First-principles data

Within r2SCAN, hexagonal Sn₃PdIrRhLa₃ (space group P6̄) is found to have a calculated band gap including spin-orbit coupling of 0.00 eV.
cubic AlAuAgSc (space group F4̄3m) was studied in r2SCAN, where its calculated band gap including spin-orbit coupling equals 0.00 eV.
tetragonal NbTiCu₆Te₈ (space group P4̄m2) was studied in r²SCAN+rVV10, where its calculated band gap including spin-orbit coupling equals 0.00 eV.
Within HSE06, rhombohedral Tl₄K₃RbBr₈ (space group R3̄m) is found to have a calculated band gap including spin-orbit coupling of 3.82 eV.
monoclinic BiPd₆Ca₂ (space group C2/m) was studied in r2SCAN, where its calculated band gap including spin-orbit coupling equals 0.00 eV.
Within r²SCAN+rVV10, tetragonal GaIn₂Te₄ (space group I4̄2m) is found to have a calculated band gap including spin-orbit coupling of 0.00 eV.
Within HSE06, Hg2SnI2 (space group Cmmm) is found to have a calculated band gap including spin-orbit coupling of 0.00 eV.
tetragonal Pt₆ThCe (space group P4/mmm) was studied in r2SCAN, where its calculated band gap including spin-orbit coupling equals 0.00 eV.
Ir3Zn2Si (space group Cmmm) was studied in r2SCAN, where its calculated band gap including spin-orbit coupling equals 0.00 eV.
Within HSE06, rhombohedral Pt₃Mg₂Si (space group R3̄m) is found to have a calculated band gap including spin-orbit coupling of 0.00 eV.
Within r2SCAN, Hf2NbSb (space group P4/mmm) is found to have a calculated band gap including spin-orbit coupling of 0.00 eV.
Within r²SCAN+rVV10, Ag3PuCl8 (space group C2/m) is found to have a calculated band gap including spin-orbit coupling of 0.00 eV.